With r2SCAN meta-GGA, we obtain for lithium aluminum nitride (Li3AlN2) (Ibam) a cell volume of 221.8 Å³ and a number of formula units Z of 4. With DFT (PBEsol), we obtain for Mg3Rh4Al (P4/mmm) a volume of the unit cell of 113.7 Å³ and a number of formula units Z of 1. With PET-OMat-S (machine-learned potential), we obtain for Cs2PdI2Cl4 (I4/mmm) a unit-cell volume (18 atoms) of 635.1 Å³. Calculations on titanite (calcium titanium silicate) (C2/c) with r2SCAN+rVV10 yield a volume of the unit cell (Z = 4) of 364.5 Å³ and a volume per atom of 11.39 Å³. With r2SCAN meta-GGA, we obtain for NaAgMgSnS4 (I-4) a unit cell volume of 397.0 Å³, a number of formula units Z of 2 and a volume per atom of 24.81 Å³. Calculations on orthorhombic GeS (Pnma) with DFT (PBEsol) yield a volume of the conventional unit cell of 156.6 Å³, a number of formula units Z of 4 and a volume per atom of 19.57 Å³. Calculations on Ba2ScNbO6 (P4/mmm) with PET-OMat-S (machine-learned potential) yield a unit cell volume (10 atoms) of 145.2 Å³. With MS0, we obtain for PdAu2Zn2 (R-3m) a unit-cell volume (hexagonal axes, 15 atoms) of 225.1 Å³. Calculations on Tl2Cu2Hf3Se8 (C2/m) with r2SCAN+rVV10 yield a unit cell volume (Z = 2) of 720.0 Å³. Calculations on BaCa3Co2Na2N2 (Fmmm) with r2SCAN meta-GGA yield a unit cell volume of 830.3 Å³ and a number of formula units Z of 4. Calculations on KInO2 (R-3m) with SevenNet-l3i5 (machine-learned potential) yield a unit cell volume (hexagonal axes, Z = 3) of 181.6 Å³. With r2SCAN meta-GGA, we obtain for La2FePdO6 (R-3) (remark: not the ground state) a cell volume V (hexagonal axes, Z = 3) of 373.1 Å³. With r2SCAN meta-GGA, we obtain for Ba2Ni3Ge2 (Pmma) a cell volume V of 298.5 Å³ and a number of formula units Z of 2. Calculations on Ag2In2Te3Se (C2) with r2SCAN+rVV10 yield a cell volume V of 511.5 Å³ and a number of formula units Z of 2. Calculations on NaBa2Cu3S5 (C2/m) with optB86b-vdW yield a volume of the conventional unit cell of 924.0 Å³ and a number of formula units Z of 4. With r2SCAN-L, we obtain for NiAl4 (R-3m) a cell volume (hexagonal axes, Z = 3) of 215.1 Å³. With r2SCAN+rVV10, we obtain for MnC10O2N8H8 (P-1) a unit cell volume (Z = 1) of 308.3 Å³. Calculations on LiBa2Ti5O13 (Cm) with r2SCAN+U yield a volume of the unit cell (Z = 2) of 545.2 Å³. Calculations on LaYLu2O6 (Pmn21) with DFT (PBEsol) yield a conventional cell volume (Z = 2) of 277.3 Å³. With DFT (PBE), we obtain for IrNiGeSi (Pmn21) a cell volume of 114.3 Å³ and a number of atoms in the cell of 8. Calculations on SiSn (I212121) with PET-OMat-S (machine-learned potential) yield a conventional cell volume of 440.9 Å³ and a number of formula units Z of 8. With r2SCAN meta-GGA, we obtain for Ca2ScO3 (I4/mmm) a conventional cell volume (12 atoms) of 152.4 Å³ and a volume per atom of 12.70 Å³. With DFT (PBEsol), we obtain for AlB2-type HfB2 (P6/mmm) a unit cell volume of 29.19 Å³ and a number of formula units Z of 1. Calculations on tribarium tungstate (Ba3WO6) (Fm-3m) with r2SCAN meta-GGA yield a unit-cell volume (Z = 4) of 693.6 Å³ and a volume per atom of 17.34 Å³. Calculations on MgSc2Ge2 (P4/mbm) with optPBE-vdW yield a volume of the unit cell (10 atoms) of 195.7 Å³. With DFT (PBE), we obtain for CSi2 (P3m1) a volume of the conventional unit cell (Z = 4) of 155.1 Å³. With HSE06 hybrid DFT, we obtain for Zr2TiCu3 (P4/mmm) a unit cell volume of 99.69 Å³ and a number of formula units Z of 1. Calculations on Sr2Mg2SiGe (P4mm) with DFT (PBEsol) yield a unit cell volume of 152.1 Å³ and a number of formula units Z of 1. With HSE06 hybrid DFT, we obtain for Rb2CdFCl3 (Immm) a volume of the conventional unit cell (14 atoms) of 394.5 Å³. Calculations on Pb3Zr2HfO9 (P3m1) with r2SCAN meta-GGA yield a volume of the conventional unit cell of 219.3 Å³ and a number of atoms in the cell of 15. Calculations on Zr2VC3 (P4/mmm) with r2SCAN+SOC yield a unit cell volume of 141.5 Å³, a number of formula units Z of 2 and a volume per atom of 11.79 Å³. Calculations on Sr5CaSeTe5 (Cm) with HSE06 hybrid DFT yield a volume of the conventional unit cell of 854.4 Å³ and a number of formula units Z of 2.